film of TiGa<sub>3</sub>(001) on ScSe(100) / r2SCAN+rVV10 / separation work: 2.22 J m⁻² / minimum atom–atom distance between film and substrate: 2.54 Å / work function of TiGa<sub>3</sub> minus that of ScSe: 1.18 eV
tetragonal Zr<sub>3</sub>Tc<sub>2</sub>Tl (P4/mmm), (001) surface / r²SCAN / surface energy σ: 1.19 J m⁻²
rhombohedral Pb<sub>2</sub>Hf<sub>7</sub>O<sub>16</sub> (R-3), +3.6% shear strain between [1-100] and [0001] / GGA-PBEsol / m<sub>e</sub>*: 0.76 m_0
MoVSe4 (Pmma) / BEEF-vdW / E<sub>form</sub>: -0.62 eV atom⁻¹